DFT results

| formula | symmetry | theory | result | observed |
|---|---|---|---|---|
| TlCaInCl<sub>6</sub> | P-31c, #163 | r2SCAN+rVV10 | energy above the convex hull 26 meV/atom; energy of cohesion 3.52 eV/atom; volumetric mass density 3.50 g/cm3; formation energy with SOC -1.824 eV/atom | - |
| SrSc<sub>2</sub>S<sub>4</sub> | Cmcm, #63 | r2SCAN | energy above the convex hull 27 meV/atom; energy of cohesion 5.38 eV/atom; volumetric mass density 3.34 g/cm3 | - |
| K2Pu2O7 | C2/c | r2SCAN | energy above the convex hull 40 meV/atom; energy of cohesion 5.15 eV/atom; volumetric mass density 6.22 g/cm3; formation energy with SOC -2.682 eV/atom | - |
| La<sub>7</sub>CoCl<sub>12</sub> | R-3, #148 | r2SCAN+rVV10 | energy above the convex hull 109 meV/atom; energy of cohesion 4.78 eV/atom; volumetric mass density 3.65 g/cm3 | - |
| FrKBr<sub>2</sub> | R-3m, #166 | r2SCAN+rVV10 | energy above the convex hull 40 meV/atom; volumetric mass density 4.19 g/cm3; formation energy with SOC -1.945 eV/atom | - |
| PbPuF<sub>6</sub> | R-3m, #166 | r2SCAN+U | energy above the convex hull 79 meV/atom; volumetric mass density 4.79 g/cm3 | - |
| c-boron nitride | - | r2SCAN | energy above the convex hull 59 meV/atom; energy of cohesion 6.81 eV/atom; volumetric mass density 3.50 g/cm3 | cohesive energy 6.7 eV per atom (zincblende), density 3.4 g/cm³ (zincblende, technical-grade ceramic, approximate guide value) |
| CsZr2(PO4)3 | R-3c | r2SCAN | energy above the convex hull 0.0 meV/atom; energy of cohesion 6.10 eV/atom; volumetric mass density 3.70 g/cm3 | density 3.75 g/cm³ (single crystal, X-ray density, X-ray diffraction) |